Calculated properties

Ti2MoAl [Fm-3m] by r²SCAN -> E_hull 7 meV per atom, cohesive energy Ec 5.00 eV per atom, N(EF) 0.74 per eV per atom, unrenormalised electronic heat capacity coefficient 6.92 mJ/(mol K²), theoretical density 5.72 g cm⁻³
Rh2AgB [P-3m1] by r²SCAN -> E_hull 63 meV per atom, cohesive energy Ec 5.16 eV per atom, N(EF) 0.45 per eV per atom, unrenormalised electronic heat capacity coefficient 4.24 mJ/(mol K²), theoretical density 10.19 g cm⁻³